First-principles data

Hf3S2SeTe3 (space group R3)
functional: rev-vdW-DF2
unit-cell volume (hexagonal axes, Z = 3): 726.5 Å³
volume per atom: 26.91 Å³

Hf3Zr3MnTe2 (space group P-62m)
functional: r²SCAN
cell volume V (9 atoms): 190.2 Å³

ZrMoSi2C4 (space group P3m1)
functional: HSE
cell volume V: 98.81 Å³
number of atoms in the cell: 8

BiPoO4 (space group Cc)
functional: r²SCAN
unit cell volume: 712.3 Å³
number of formula units Z: 8